Calculated properties

[r²SCAN+U] TlFeO2 [I-4]: volume of the unit cell (Z = 18) = 1194 Å³
[PET-OMat-S (machine-learned potential)] Zr3Si3N8 [R-3m]: cell volume (hexagonal axes, 42 atoms) = 466.8 Å³
[DFT-PBEsol] rutile nickelous fluoride: cell volume (6 atoms) = 65.43 Å³, volume per atom = 10.90 Å³
[DFT-PBEsol] Al2GeSe [I-42d]: unit cell volume = 378.0 Å³, number of atoms in the cell = 16, volume per atom = 23.62 Å³
[SevenNet-0 (machine-learned potential)] CaAlGa2 [Cmcm]: cell volume = 326.7 Å³, number of atoms in the cell = 16
[hybrid DFT (HSE06)] rock salt calcium monosulfide [Fm-3m]: unit-cell volume = 185.3 Å³, number of atoms in the cell = 8, volume per atom = 23.16 Å³
[PET-OMat-S (machine-learned potential)] Ni9ZnGa2 [P4/mmm]: unit cell volume = 136.8 Å³, number of atoms in the cell = 12
[DFT (r2SCAN)] KLaZrTiO6 [F-43m]: conventional cell volume (Z = 4) = 518.3 Å³
[DFT (LDA)] Co3Ni3Sn4Te2S2 [Cm]: volume of the unit cell = 460.9 Å³, number of formula units Z = 2
[DFT (r2SCAN)] ZrGa [I4_1/amd]: cell volume V (16 atoms) = 307.2 Å³, volume per atom = 19.20 Å³
[r²SCAN+rVV10] Ag2ZnHfTe4 [P-42m]: conventional cell volume = 251.5 Å³, number of formula units Z = 1
[SevenNet-l3i5 (machine-learned potential)] SrHfO3 [Pnma]: volume of the conventional unit cell = 277.7 Å³, number of formula units Z = 4